| formula | symmetry | method | result |
|---|---|---|---|
| NiAs2O6 | P-31m | PBE | cell volume 91.34 Å³; number of formula units Z 1 |
| novgorodovaite (CaCH$_{2}$O$_{3}$Cl) | - | PBEsol | unit cell volume (32 atoms) 369.7 Å³; volume per atom 11.55 Å³ |